[r²SCAN] La3Ga5NbO14 (space group C2), (100) surface (remark: with the H2O split): cation-site H2O adsorption energy = -1.50 eV, ΔΔE_ads(CO − H2O) at a metal/metalloid ion site = 1.15 eV